First-principles data

r²SCAN predicts that MgZn2SeO6 (C2/c, #15) has an electron effective mass me* at 7° to [10−1] of 0.31 m0, a conduction-band effective mass along b of 0.34 m0 and an electron effective mass me* at 21° from the (001) normal of 0.38 m0.

r2SCAN+rVV10 predicts that C16H17F3N2O2 (P-1, #2) has an electron effective mass m* along a direction tilted 19° from the reciprocal axis a* of 15 m0 and an effective mass of electrons at an angle of 17° to the crystallographic b axis of 33 m0.

r2SCAN+rVV10 predicts that Ba2HgSbP (P2_1/m, #11) has a conduction-band effective mass along b of 0.48 m0, an electron effective mass m* along a direction tilted 6° from the reciprocal axis a* of 0.49 m0 and an electron effective mass in a direction tilted 6 degrees from the c axis of 0.86 m0.

r²SCAN predicts that Ca(SCN)2 (calcium thiocyanate) (C2/c, #15) has a conduction-band effective mass along b of 0.84 m0, a conduction-band effective mass at 18° from the a axis of 4.0 m0 and an electron effective mass me* at 18° from the (001) normal of 7.7 m0.

r2SCAN+rVV10 predicts that CH4Co2O7P2 (C2/c, #15) has an electron effective mass m* along a direction tilted 11° from the reciprocal axis a* of 20 m0.

r2SCAN+rVV10 gives CsBiCdCl6 (P312) an in-plane electron effective mass m*ab of 1.4 m0 and an electron effective mass along the c axis of 2.2 m0.

r2SCAN+rVV10 gives Ba3SiS5 (I4/mcm, #140) an in-plane electron effective mass m*ab of 1.6 m0 and an electron effective mass along the c axis of 0.87 m0.

r²SCAN predicts that Ca2GaRhO5 (Cmc2_1, #36) has a conduction-band effective mass along b of 0.80 m0, an electron m* (∥ a) of 1.3 m0 and an electron effective mass along the c axis of 1.8 m0.

r2SCAN+rVV10 predicts that LuOCl (R-3m) has an in-plane electron effective mass m*ab of 0.93 m0.

r2SCAN+rVV10 predicts that Rb4Cu2BiSb (Amm2, #38) has an electron m* (∥ a) of 0.26 m0, an electron effective mass along the c axis of 0.27 m0 and a conduction-band effective mass along b of 0.35 m0.

r2SCAN+rVV10 predicts that PuNBr (P4/nmm, #129) has an in-plane electron effective mass m*ab of 2.4 m0.

r2SCAN+rVV10 gives LiUBr2Cl4 (C2, #5) a conduction-band effective mass along b of 32 m0.

r²SCAN gives RbH2Cl3 (C2/c, #15) a conduction-band effective mass at 9° from the a axis of 0.42 m0, a conduction-band effective mass along b of 0.43 m0 and an electron effective mass me* at 9° from the (001) normal of 0.50 m0.

r2SCAN+rVV10 predicts that C9H18ClN (P2_1, #4) has an electron effective mass me* at 4° to [10−1] of 0.88 m0, a conduction-band effective mass along b of 1.2 m0 and an electron effective mass me* at 19° to [101] of 3.0 m0.

r²SCAN gives Y6PoO12 (R-3, #148) an in-plane electron effective mass m*ab of 1.2 m0 and an electron effective mass along the c axis of 2.1 m0.

r²SCAN predicts that SrZrN2 (R-3m, #166) has an in-plane electron effective mass m*ab of 0.30 m0 and an electron effective mass along the c axis of 0.28 m0.

r2SCAN+rVV10 predicts that RbNa2PmI6 (R3, #146) has an in-plane electron effective mass m*ab of 13 m0 and an electron effective mass along the c axis of 6.3 m0.

r2SCAN+U gives NiUO4 (Imma, #74) a conduction-band effective mass along b of 6.0 m0, an electron effective mass along the c axis of 8.7 m0 and an electron m* (∥ a) of 31 m0.

r²SCAN gives Ag2GeF7 (C2/c, #15) an electron effective mass along the c axis of 18 m0.

r²SCAN predicts that FrLi3Cl4 (Cmcm, #63) has an electron effective mass along the c axis of 0.43 m0, an electron m* (∥ a) of 0.43 m0 and a conduction-band effective mass along b of 0.45 m0.

r2SCAN+rVV10 gives C14H10Cl2N2O (P-1) an electron effective mass me* at 2° to [110] of 3.3 m0 and an electron effective mass me* at 2° from the (001) normal of 37 m0.

r2SCAN+rVV10 predicts that Cd(XeF2)(BF4)2 (P2_1/c, #14) has a conduction-band effective mass along b of 1.5 m0 and an electron effective mass along the c axis of 3.1 m0.

r²SCAN predicts that Ge2P2S6 (P21/c) has an electron effective mass m* along a direction tilted 7° from the reciprocal axis a* of 0.39 m0, an electron effective mass in a direction tilted 7 degrees from the c axis of 2.0 m0 and a conduction-band effective mass along b of 2.5 m0.

r2SCAN+rVV10 gives C10H20O4 (P-1, #2) an electron effective mass m* along a direction tilted 2° from the reciprocal axis a* of 0.83 m0 and an effective mass of electrons at an angle of 2° to the crystallographic b axis of 2.4 m0.